When N incorporated on the O sublattice in Cu₃AuAl₄O₈ (space group #166) is calculated with the study of a defect in HSE06 (with r²SCAN's lattice and size correction), the EA − E_VBM of the defect (HSE06) is 0.41 eV and the HSE06 ionization energy of the deepest defect level, measured from the nearer band edge is 0.41 eV.